Computed values

formula  symmetry  theory  result
K$_4$V(CN)$_6$  P2$_1$/c  DFT-r2SCAN  potassium 3p occupation number per atom 6.0; K 3p-band center vs. VBM (occupied states) -13.45 eV; vanadium 3d occupation number per atom 3.7; V 3d-band center vs. VBM (occupied states) -1.35 eV; carbon 2p occupation number per atom 2.5; C 2p-band center vs. VBM (occupied states) -4.21 eV
K$_3$LaU$_2$Te$_6$  C2/m  r²SCAN+rVV10  uranium 5f occupation number per atom 3.2; U 5f-band center vs. VBM (occupied states) -0.22 eV; tellurium 5s occupation number per atom 1.7; Te 5s-band center vs. VBM (occupied states) -10.99 eV; tellurium 5p occupation number per atom 4.7; Te 5p-band center vs. VBM (occupied states) -2.60 eV
Cs$_2$ZrAg$_2$Po$_4$  C222  r²SCAN+rVV10  polonium 6p occupation number per atom 4.7; Po 6p-band center vs. VBM (occupied states) -1.97 eV
LaPd$_3$Ga  Imma  DFT-r2SCAN  lanthanum 5d occupation number per atom 1.8; normalized first moment of the occupied La 5d projected density of states about E$_F$ -2.82 eV; lanthanum 4f occupation number per atom 0.2; normalized first moment of the occupied La 4f projected density of states about E$_F$ -2.27 eV; palladium 4d occupation number per atom 9.3; normalized first moment of the occupied Pd 4d projected density of states about E$_F$ -3.29 eV
Sc4GaSnC2  P-6m2  DFT-r2SCAN  scandium 3d occupation number per atom 1.7; gallium 4s occupation number per atom 1.4; normalized first moment of the occupied Ga 4s projected density of states about E$_F$ -5.36 eV; gallium 4p occupation number per atom 2.3; normalized first moment of the occupied Ga 4p projected density of states about E$_F$ -1.46 eV; tin 5s occupation number per atom 1.5
Mg$_8$In$_2$Ga$_3$  Cmmm  DFT-r2SCAN  indium 5s occupation number per atom 1.6; normalized first moment of the occupied In 5s projected density of states about E$_F$ -5.79 eV; indium 5p occupation number per atom 3.6; normalized first moment of the occupied In 5p projected density of states about E$_F$ -1.99 eV; gallium 4s occupation number per atom 1.6; normalized first moment of the occupied Ga 4s projected density of states about E$_F$ -5.96 eV
SrLa$_5$F$_{17}$  Cm  DFT-r2SCAN  lanthanum 5d occupation number per atom 0.9; La 5d-band center vs. VBM (occupied states) -2.10 eV; lanthanum 4f occupation number per atom 0.2; La 4f-band center vs. VBM (occupied states) -1.31 eV; fluorine 2p occupation number per atom 5.5; F 2p-band center vs. VBM (occupied states) -1.25 eV
Sr$_2$PdSb$_2$  C2/m  r²SCAN+rVV10  palladium 4d occupation number per atom 9.6; normalized first moment of the occupied Pd 4d projected density of states about E$_F$ -3.08 eV; antimony 5s occupation number per atom 1.7; normalized first moment of the occupied Sb 5s projected density of states about E$_F$ -9.76 eV; antimony 5p occupation number per atom 4.2; normalized first moment of the occupied Sb 5p projected density of states about E$_F$ -2.88 eV
Mg$_4$PdZn  I422  DFT-r2SCAN  palladium 4d occupation number per atom 9.7; normalized first moment of the occupied Pd 4d projected density of states about E$_F$ -3.45 eV; zinc 3d occupation number per atom 10; normalized first moment of the occupied Zn 3d projected density of states about E$_F$ -7.65 eV
TcBr$_3$Cl  Cc  r²SCAN+rVV10  technetium 4d occupation number per atom 5.3; Tc 4d-band center vs. VBM (occupied states) -2.88 eV; bromine 4p occupation number per atom 5.2; Br 4p-band center vs. VBM (occupied states) -2.38 eV; chlorine 3p occupation number per atom 5.3; Cl 3p-band center vs. VBM (occupied states) -2.31 eV
ordered Cs$_{0.5}$K$_{0.375}$Na$_{0.125}$F  R$\bar{3}$m  DFT-r2SCAN  cesium 5p occupation number per atom 5.9; Cs 5p-band center vs. VBM (occupied states) -5.40 eV; potassium 3p occupation number per atom 6.0; K 3p-band center vs. VBM (occupied states) -9.89 eV; fluorine 2p occupation number per atom 5.8; F 2p-band center vs. VBM (occupied states) -0.42 eV
AmCm3(PO4)4  Cm  DFT-r2SCAN  americium 6d occupation number per atom 1.1; Am 6d-band center vs. VBM (occupied states) -5.20 eV; americium 5f occupation number per atom 6.2; Am 5f-band center vs. VBM (occupied states) -0.48 eV; occupation number n_6d per Cm atom 1.1; occupied Cm 6d band center relative to the VBM -5.15 eV
Ac$_4$AgO$_7$  C2/m  DFT-r2SCAN  oxygen 2p occupation number per atom 4.7; normalized first moment of the occupied O 2p projected density of states about E$_F$ -2.58 eV
MgFe$_2$AsO$_4$  C2/c  r²SCAN+U  oxygen 2p occupation number per atom 5.2; normalized first moment of the occupied O 2p projected density of states about E$_F$ -5.23 eV
TlAg$_2$LaCl$_6$  R3  r²SCAN+rVV10  lanthanum 4f occupation number per atom 0.2; La 4f-band center vs. VBM (occupied states) -2.40 eV; chlorine 3p occupation number per atom 5.5; Cl 3p-band center vs. VBM (occupied states) -2.96 eV
NbPdP$_2$  Pnma  DFT-r2SCAN  niobium 4d occupation number per atom 4.4; normalized first moment of the occupied Nb 4d projected density of states about E$_F$ -3.55 eV; palladium 4d occupation number per atom 9.1; normalized first moment of the occupied Pd 4d projected density of states about E$_F$ -4.18 eV; phosphorus 3p occupation number per atom 3.5; normalized first moment of the occupied P 3p projected density of states about E$_F$ -4.57 eV
LaAgBi$_2$  P4/nmm  r²SCAN+rVV10  lanthanum 5d occupation number per atom 2.2; lanthanum 4f occupation number per atom 0.2; normalized first moment of the occupied La 4f projected density of states about E$_F$ -1.19 eV; silver 4d occupation number per atom 9.8; normalized first moment of the occupied Ag 4d projected density of states about E$_F$ -4.70 eV; bismuth 6s occupation number per atom 1.7
Hf$_2$NbFe$_5$B$_2$  P4/mbm  DFT-r2SCAN  boron 2p occupation number per atom 2.7; normalized first moment of the occupied B 2p projected density of states about E$_F$ -3.97 eV
RbCu2AuS2  C2/m  r²SCAN+rVV10  sulfur 3p occupation number per atom 4.9; S 3p-band center vs. VBM (occupied states) -3.66 eV
Y$_2$GaSbO$_7$  Imma  DFT-r2SCAN  yttrium 4d occupation number per atom 1.1; Y 4d-band center vs. VBM (occupied states) -3.01 eV; gallium 4s occupation number per atom 0.5; Ga 4s-band center vs. VBM (occupied states) -5.44 eV; gallium 4p occupation number per atom 0.7; Ga 4p-band center vs. VBM (occupied states) -3.48 eV
Ni$_2$Au  Fd$\bar{3}$m  DFT-r2SCAN  nickel 3d occupation number per atom 8.9; normalized first moment of the occupied Ni 3d projected density of states about E$_F$ -1.71 eV; gold 5d occupation number per atom 9.7; normalized first moment of the occupied Au 5d projected density of states about E$_F$ -4.73 eV
RbLa$_2$NbO$_6$  C2/m  DFT-r2SCAN  niobium 4d occupation number per atom 2.6; Nb 4d-band center vs. VBM (occupied states) -3.05 eV; oxygen 2p occupation number per atom 4.8; O 2p-band center vs. VBM (occupied states) -1.55 eV
BaAl$_3$Ge  I4mm  DFT-r2SCAN  germanium 4p occupation number per atom 3.2; normalized first moment of the occupied Ge 4p projected density of states about E$_F$ -3.38 eV
P4O7S  P-1  r²SCAN+rVV10  phosphorus 3p occupation number per atom 1.5; P 3p-band center vs. VBM (occupied states) -5.31 eV; oxygen 2p occupation number per atom 4.8; O 2p-band center vs. VBM (occupied states) -4.67 eV; sulfur 3p occupation number per atom 4.4; S 3p-band center vs. VBM (occupied states) -1.23 eV
Sc$_2$Zn$_3$  Cmcm  DFT-r2SCAN  scandium 3d occupation number per atom 2.1; normalized first moment of the occupied Sc 3d projected density of states about E$_F$ -1.46 eV; zinc 3d occupation number per atom 9.9; normalized first moment of the occupied Zn 3d projected density of states about E$_F$ -7.28 eV
LaFeGe3  Cmmm  DFT-r2SCAN  germanium 4s occupation number per atom 1.4; normalized first moment of the occupied Ge 4s projected density of states about E$_F$ -8.64 eV; germanium 4p occupation number per atom 2.8; normalized first moment of the occupied Ge 4p projected density of states about E$_F$ -2.98 eV
ZrFeZn$_2$  Cmcm  DFT-r2SCAN  zirconium 4d occupation number per atom 3.5; normalized first moment of the occupied Zr 4d projected density of states about E$_F$ -1.81 eV; iron 3d occupation number per atom 6.8; normalized first moment of the occupied Fe 3d projected density of states about E$_F$ -2.52 eV; zinc 3d occupation number per atom 9.9; normalized first moment of the occupied Zn 3d projected density of states about E$_F$ -7.36 eV
PaOI$_2$  R3m  r²SCAN+rVV10  protactinium 6d occupation number per atom 1.8; Pa 6d-band center vs. VBM (occupied states) -4.90 eV; protactinium 5f occupation number per atom 1.7; Pa 5f-band center vs. VBM (occupied states) -2.25 eV; oxygen 2p occupation number per atom 4.5; O 2p-band center vs. VBM (occupied states) -5.69 eV
Sc$_3$Zr$_3$RuTe$_2$  P$\bar{6}$2m  DFT-r2SCAN  scandium 3d occupation number per atom 1.9; normalized first moment of the occupied Sc 3d projected density of states about E$_F$ -1.88 eV; zirconium 4d occupation number per atom 3.3; normalized first moment of the occupied Zr 4d projected density of states about E$_F$ -1.96 eV; ruthenium 4d occupation number per atom 7.5; normalized first moment of the occupied Ru 4d projected density of states about E$_F$ -2.58 eV
Pd$_4$B  C2/c  DFT-r2SCAN  palladium 4d occupation number per atom 9.3; normalized first moment of the occupied Pd 4d projected density of states about E$_F$ -2.93 eV; boron 2p occupation number per atom 2.2; normalized first moment of the occupied B 2p projected density of states about E$_F$ -5.18 eV
MnRh$_4$Zn$_2$Ge  P4/mmm  DFT-r2SCAN  manganese 3d occupation number per atom 5.5; normalized first moment of the occupied Mn 3d projected density of states about E$_F$ -2.80 eV; rhodium 4d occupation number per atom 8.6; normalized first moment of the occupied Rh 4d projected density of states about E$_F$ -2.57 eV; zinc 3d occupation number per atom 10; normalized first moment of the occupied Zn 3d projected density of states about E$_F$ -7.17 eV
SrCuAgGe$_2$  I$\bar{4}$m2  DFT-r2SCAN  copper 3d occupation number per atom 9.8; normalized first moment of the occupied Cu 3d projected density of states about E$_F$ -2.91 eV; silver 4d occupation number per atom 9.8; normalized first moment of the occupied Ag 4d projected density of states about E$_F$ -5.35 eV; germanium 4s occupation number per atom 1.6; normalized first moment of the occupied Ge 4s projected density of states about E$_F$ -8.63 eV